1. BaCaAs2 (P-6m2, #187): r2SCAN+rVV10 ΔE(VB1–VB2) 0.00 eV
2. amorphous 57.1SiO2·25.7Al2O3·17.1La2O3: r2SCAN+rVV10 (remark: a learned potential made the glass) average Born dynamical charge of aluminum 2.73 e, average Born dynamical charge of lanthanum 3.95 e, average Born dynamical charge of oxygen -1.88 e, average Born dynamical charge of silicon 3.19 e
3. NbZrTi2N4 (Pmm2, #25), using the HfZrTi2N4 cell parameters: r2SCAN meta-GGA mean density of states in a window of roughly ±0.2 eV centred on EF 0.442 states/eV per atom
4. C16H12N2O8 (P-1, #2), vacancy on the carbon sublattice (VC), 2i, frac. coords. 0.31 0.14 0.06, atomic μ fixed by the host's decomposition phases: r2SCAN+rVV10 with HSE06 band edges defect formation energy at mid-gap 0.33 eV
5. CuZn2WO6 (P1, #1): r2SCAN meta-GGA density-of-states mass of conduction electrons 9.8 m_e, 300 K effective density of conduction-band states NC 7.7e+20 per cm³, energy distance to the next-lowest conduction band with the same spin orientation 1.06 eV, mh 4.9 m_e, hole density-of-states effective mass 7.6 m_e, effective density of states in the valence band at 300 K 5.3e+20 per cm³
6. FeNbTe5 (P21/m, #11): r2SCAN+rVV10 energy of exfoliation 24.5 meV/Å², energy cost per atom of exfoliating a layer 73 meV atom⁻¹, N(EF) of the monolayer 0.37 per eV per atom, work function W of the 2D sheet 4.46 eV, overall nucleus-to-nucleus thickness of the 2D sheet 8.23 Å
7. amorphous As40Te25S35: r2SCAN with HSE06's shift (remark: a learned potential made the glass) refractive index n at λ = 1550 nm 3.137
8. PtPdSe3S (C2/m, #12), P-1-type order, 46% pairs of dissimilar atoms: rev-vdW-DF2 (remark: doubtful: it relaxed to a cell whose proportions differ from the given one's by over 8%) enthalpy of formation -0.4 eV/atom